According to DFT (PBEsol), KSiO2H (No. 63) has a volume of the conventional unit cell (20 atoms) of 479.2 Å³.

At the vdW-DF3-opt2 level, MgGa (R-3m) shows a volume of the conventional unit cell (hexagonal axes, 6 atoms) of 116.1 Å³.

According to DFT (PBEsol), the In-Zr-Al compound InZr6Al (No. 123) has a volume of the conventional unit cell of 166.9 Å³ and a number of atoms in the cell of 8.

According to MACE-MPA-0 (machine-learned potential), ZrTiCSe (No. 187) has a volume of the conventional unit cell (Z = 2) of 120.6 Å³.

According to rVV10, 1T-SnSe2 (No. 164) has a volume of the conventional unit cell of 81.06 Å³ and a number of atoms in the cell of 3.

According to rev-vdW-DF2, CuPdSn2S6 (copper palladium tin sulfide) (No. 8) has a volume of the conventional unit cell of 460.2 Å³ and a number of formula units Z of 2.

According to r2SCAN+rVV10, GaAlS2 (gallium aluminum sulfide) (No. 15) has a volume of the conventional unit cell of 1492 Å³ and a number of formula units Z of 16.

At the r2SCAN+rVV10 level, Ba6RuTe2 (barium ruthenium telluride) (No. 225) shows a volume of the conventional unit cell (36 atoms) of 1395 Å³.

At the DFT (r2SCAN) level, Hg2Zn3S5 (R3m) shows a volume of the conventional unit cell (hexagonal axes, 30 atoms) of 660.1 Å³.

According to DFT (r2SCAN), Ca4LaMg4In (P4/m) has a volume of the conventional unit cell of 307.0 Å³ and a number of formula units Z of 1.

According to DFT (LDA), the Ba-Mg-Al-Sn compound BaMgAlSn2 (No. 119) has a volume of the conventional unit cell of 269.5 Å³ and a number of formula units Z of 2.

At the DFT (r2SCAN) level, ZrSi (zirconium silicide) (No. 216) shows a volume of the conventional unit cell of 226.4 Å³ and a number of atoms in the cell of 8.

According to GAM, ZrCo3B (zirconium cobalt boride) (No. 221) has a volume of the conventional unit cell of 57.07 Å³ and a number of formula units Z of 1.

According to DFT (PBEsol), InBSF4 (No. 216) has a volume of the conventional unit cell of 349.1 Å³, a number of atoms in the cell of 28 and a volume per atom of 12.47 Å³.

At the DFT (r2SCAN) level, Co5(PO4)3 (No. 1) shows a volume of the conventional unit cell of 276.8 Å³ and a number of formula units Z of 1.

According to r2SCAN+U, AcNpO4 (C2/c) has a volume of the conventional unit cell of 377.5 Å³ and a number of formula units Z of 4.

According to rev-vdW-DF2, 3R-MoTe2 has a volume of the conventional unit cell (hexagonal axes) of 229.3 Å³ and a number of formula units Z of 3.

At the DFT (r2SCAN) level, the K-Cu-In compound KCu4In6 (No. 187) shows a volume of the conventional unit cell (Z = 1) of 228.4 Å³ and a volume per atom of 20.76 Å³.

At the rev-vdW-DF2 level, MgGe2ZnO4 (No. 25) shows a volume of the conventional unit cell of 125.7 Å³ and a number of formula units Z of 1.

At the DFT (PBEsol) level, the Zr-Sn compound Zr2Sn (No. 194) shows a volume of the conventional unit cell of 128.4 Å³ and a number of atoms in the cell of 6.

According to hybrid DFT (HSE06), the Y-Hg-Al compound Y3Hg4Al2 (No. 12) has a volume of the conventional unit cell (18 atoms) of 414.9 Å³.

At the vdW-DF3-opt2 level, Ca2Mg2N (calcium magnesium nitride) (No. 166) shows a volume of the conventional unit cell (hexagonal axes, 15 atoms) of 352.5 Å³.

According to DFT (r2SCAN), the La-Zr-Zn compound LaZrZn17 (No. 160) has a volume of the conventional unit cell (hexagonal axes) of 881.2 Å³ and a number of formula units Z of 3.

According to PET-OMAD-S (machine-learned potential), TiPtGe2 (titanium platinum germanide) (No. 26) (remark: doubtful: it relaxed to a cell whose proportions differ from the given one's by over 8%) has a volume of the conventional unit cell (Z = 2) of 128.7 Å³.

At the DFT (PBEsol) level, Ta5CN4 (No. 166) shows a volume of the conventional unit cell (hexagonal axes, Z = 3) of 318.6 Å³.

At the vdW-DF3-opt1 level, ZrW3S7Se (P3m1) shows a volume of the conventional unit cell of 224.2 Å³ and a number of formula units Z of 1.

At the DFT (r2SCAN) level, B2 ScCd shows a volume of the conventional unit cell of 43.66 Å³ and a number of atoms in the cell of 2.

At the HISS level, stannite-type Cu2HgSnSe4 shows a volume of the conventional unit cell of 392.2 Å³ and a number of atoms in the cell of 16.

At the r2SCANh level, CdAlBiTe (R3m) shows a volume of the conventional unit cell (hexagonal axes) of 399.4 Å³ and a number of atoms in the cell of 12.

At the MACE-MPA-0 (machine-learned potential) level, Zr2MoSiC4 (No. 156) shows a volume of the conventional unit cell of 113.3 Å³ and a number of atoms in the cell of 8.

At the DFT (r2SCAN) level, LaRh2H4 (lanthanum rhodium hydride) (No. 88) shows a volume of the conventional unit cell of 294.6 Å³, a number of atoms in the cell of 28 and a volume per atom of 10.52 Å³.

According to DFT (r2SCAN), Ti2Ge3Si (Pmma) has a volume of the conventional unit cell of 187.2 Å³, a number of formula units Z of 2 and a volume per atom of 15.60 Å³.